compound & space group & case & theory & remark & ΔE$_f$ [eV] \\
\hline
In$_2$Al$_2$N$_3$P & Pm & neutral indium vacancy (V$_{\mathrm{In}}$) (next to 2 N and 2 P), under -2.4% of biaxial strain in the (001) plane (on the ordered crystal's own axes), 32-atom cell, from the pure elements & r²SCAN & doubtful: it includes the strain energy of another functional's geometry & -1.4 \\
AgAl$_3$As$_2$Se$_2$ & P$\bar{4}$m2 & neutral silver vacancy (V$_{\mathrm{Ag}}$), Ag-rich & r²SCAN & - & 0.6 \\
Rh$_3$Cu$_5$ & R$\bar{3}$m & neutral rhodium antisite on the copper site (Rh$_{\mathrm{Cu}}$) (site 2 of 3), 32-atom cell, Cu-rich & r²SCAN & - & -0.2 \\
ε-Ni$_3$N & - & neutral nickel vacancy (V$_{\mathrm{Ni}}$), 24-atom cell, N-rich & r²SCAN & - & 0.8 \\
A-site-ordered perovskite CaCu$_3$Ru$_4$O$_{12}$ & - & neutral copper vacancy (V$_{\mathrm{Cu}}$), Cu-rich & r²SCAN & - & 1.2 \\
BaMg3Ga2 & P-1 & neutral Ba vacancy, 36-atom cell, from the pure elements & r²SCAN+D3(BJ)-ATM & - & 3.5 \\
ZrNi4P2 & P42/mnm & neutral Ni-on-P antisite, 28-atom cell, from the pure elements & PBEsol & - & 3.0 \\
MgZn$_7$O$_8$ & Cm & neutral oxygen vacancy (V$_{\mathrm{O}}$), site 4b at 0.44 0.25 0.5, O-rich & r²SCAN & - & 4.1 \\
InAs & P42/mnm & neutral In vacancy, 32-atom cell, In-rich & PBEsol+D3 & doubtful: it includes the strain energy of another functional's geometry & 3.3 \\
HfZrSbAs & P6$_3$mc & neutral antimony vacancy (V$_{\mathrm{Sb}}$), 32-atom cell, from the pure elements & r²SCAN & - & 3.8 \\
Ni$_6$InSn & P4/mmm & neutral nickel vacancy (V$_{\mathrm{Ni}}$) (next to 8 Ni and 4 Sn), 32-atom cell, from the pure elements & r²SCAN & doubtful: it includes the strain energy of another functional's geometry & 1.0 \\
HgZnSe$_2$ & Pmn2$_1$ & neutral interstitial fluorine atom (F$_{\mathrm{i}}$), 32-atom cell, from the pure elements & PET-MAD-S 1.6+D3(BJ) (machine-learned potential) & - & -2.0 \\
Y$_5$Sb$_3$ & P6$_3$/mcm & neutral yttrium vacancy (V$_{\mathrm{Y}}$) (15-fold site), 32-atom cell, Sb-rich & PET-OMAD-S (machine-learned potential) & - & 0.5 \\
Mg$_3$CdZn$_3$O$_7$ & Cm & neutral magnesium vacancy (V$_{\mathrm{Mg}}$) (site 1 of 3), 28-atom cell, from the pure elements & PBEsol & doubtful & 8.2 \\
Y$_3$Al$_2$ & P4/mbm & neutral aluminum antisite on the yttrium site (Al$_{\mathrm{Y}}$) (6-fold site), 30-atom cell, Y-rich & r²SCAN & - & 2.5 \\
CdZn$_3$Se$_4$ & P$\bar{4}$m2 & neutral zinc vacancy (V$_{\mathrm{Zn}}$), site 2f at 0.5 0.5 0.26, Zn-rich & r²SCAN+rVV10 & - & 3.7 \\